DFT results

formula  space group  theory  result
tetragonal AlAg<sub>5</sub>Co  I4mm  EAM (force field)  G<sub>H</sub> 36.54 GPa; aggregate Young's modulus Y (VRH) 98.81 GPa; c<sub>11</sub> 177.8 GPa; c<sub>12</sub> 67.31 GPa; c<sub>13</sub> 96.44 GPa; c<sub>33</sub> 128.8 GPa
orthorhombic GaAl<sub>2</sub>Ni<sub>6</sub>Y<sub>6</sub>  Immm  PET-OMat-S (machine-learned potential)  G<sub>H</sub> 31.93 GPa; aggregate Young's modulus Y (VRH) 85.56 GPa; maximum zone-centre vibrational frequency of the computational cell 302.2 cm-1; enthalpy of mixing ΔH<sub>mix</sub> from the Immm end members Y<sub>2</sub>Ni<sub>2</sub>Ga and Y<sub>2</sub>Ni<sub>2</sub>Al -0.246 meV atom⁻¹; Poisson's ratio (Voigt–Reuss–Hill average) 0.340; longitudinal sound velocity v<sub>l</sub> (polycrystalline) 4.703 km/s